Computed values

Formula; Symmetry; Theory; Result
FeCo3Ni3; I4mm; HSE; cell volume V (Z = 2) 159.9 Å³
YIrB; P213; GGA-PBE; "unit cell volume (Z = 4) 197.2 Å³; volume per atom 16.43 Å³"
HfZrAg; Immm; GGA-PBEsol; "conventional cell volume 485.0 Å³; number of atoms in the cell 24; volume per atom 20.21 Å³"
ScIr3B2; P6/mmm; HSE; "cell volume 76.35 Å³; number of formula units Z 1"
diindium trioxide; R-3; GGA-PBEsol; "conventional cell volume (hexagonal axes) 404.5 Å³; number of formula units Z 6; volume per atom 13.48 Å³"
BaMg2Pb2; I4/mmm; r²SCAN; cell volume (10 atoms) 311.5 Å³
CdInPS; R3m; HSE; cell volume (hexagonal axes, Z = 3) 307.3 Å³
LaAlWO6; P312; r²SCAN; "volume of the unit cell 115.2 Å³; number of atoms in the cell 9"
Cs3Sb2Br9; P-3m1; vdW-DF2; "cell volume 570.2 Å³; number of formula units Z 1"
Y3AlN4; R3m; WC; "volume of the conventional unit cell (hexagonal axes) 387.5 Å³; number of formula units Z 3; volume per atom 16.14 Å³"
Sn4HfS4Se6; P3m1; r²SCAN+D3(BJ); "unit cell volume 372.1 Å³; number of atoms in the cell 15"
BaTcO4Cl; C2/m; r²SCAN; "unit cell volume 652.7 Å³; number of atoms in the cell 28; volume per atom 23.31 Å³"